{"compound": "NaTaO2", "space_group": "P63/mmc", "method": "HSE06", "calculated min. direct gap [eV]": 2.40}
{"compound": "Sr2GeAs2", "space_group": "P21/c", "method": "HSE06", "calculated min. direct gap [eV]": 1.29, "calculated fundamental gap including spin–orbit effects [eV]": 0.94}